First-principles data

r²SCAN run on YCu2O4 (I41/a) finished: bandgap pressure coefficient αP = -4.8 meV/GPa, calculated band gap volume deformation potential = 0.82 eV, calculated dE_g^dir/d ln V = 0.69 eV, slope of ln(magnetic moment) vs. ln(volume) = 0.19, K = 171 GPa
r²SCAN run on Ac1 Al4 Os1 Si2 (P4/mmm), 189Os Mössbauer spectroscopy finished: Os isomer shift relative to a ¹⁸⁹Ir source = -0.65 mm/s
MS2 run on Co1 Ni3 Pt2 (Pmmm), at a pressure of 4 GPa finished: net magnetization = 0.8 μB per atom
HSE run on Ag1 Pd2 Sn2 (P3m1) finished: DOS within ~0.2 eV of EF = 0.259 states/eV per atom
r²SCAN+U shifted to the HSE06 gap run on TlBa2Cr2F11 (I4/mmm) finished: E_onset (direct absorption, α = 1/μm) = 6.00 eV, calculated absorption edge offset above Eg = 0.11 eV, E_onset (direct absorption, α = 10/μm) = 6.83 eV, absorption coefficient at 589 nm from direct transitions = 0.00 per μm, ideal solar cell efficiency η (thickness L = 0.5 μm, direct absorption) = 0.0 %
r²SCAN+U run on Ba4 Cr2 Mo1 O12 W1 (R-3m) finished: average partial charge on barium by Bader partitioning = 1.58 e, average partial charge on chromium by Bader partitioning = 1.89 e, average partial charge on tungsten by Bader partitioning = 3.12 e, average partial charge on molybdenum by Bader partitioning = 2.31 e, average partial charge on oxygen by Bader partitioning = -1.29 e
r²SCAN run on ZrO2 with a largely disordered Lu3W overlayer, with 4.5 O/nm² at the interface (remark: a learned potential made the glass; this method failed its lab check) finished: Φm,eff = 3.374 eV
r²SCAN run on P4 Ta3 V1 (Pmm2) finished: volumetric mass density = 9.83 g/cm3, energy relative to the most stable decomposition products = 29 meV per atom, cohesive energy Ec = 6.23 eV atom⁻¹, density of states at the Fermi energy = 0.06 per eV per atom
r²SCAN run on Cu2 Mg1 S2 Se2 Si1 (Pmn21) (remark: without LO-TO splitting) finished: maximum zone-center phonon frequency (no LO-TO splitting) = 485 cm^-1
r²SCAN+rVV10 run on Na2AgSnCl6 (R3) finished: intensity reflection coefficient at 450 nm = 11 %, intensity reflection coefficient at 550 nm = 6 %, intensity reflection coefficient at 633 nm = 11 %, intensity reflection coefficient at 650 nm = 16 %
r²SCAN run on Sc1 Se4 Y3 (Cmmm) finished: volume-specific absorption cross-section σ_abs/V of a small sphere in H₂O (400–700 nm) = 52 μm²/μm³, volume-specific absorption cross-section σ_abs/V of a small sphere in H₂O (700–1350 nm) = 5.5 μm²/μm³
r²SCAN run on In1 N1 Ti1 Y2 (P4/mmm) finished: average partial charge on yttrium by Bader partitioning = 1.56 e, average partial charge on titanium by Bader partitioning = 0.90 e, average partial charge on indium by Bader partitioning = -1.97 e, average partial charge on nitrogen by Bader partitioning = -2.04 e